Computed values

BiAuCaSr (space group F-43m, No. 216) / r²SCAN / E_form -0.94 eV atom⁻¹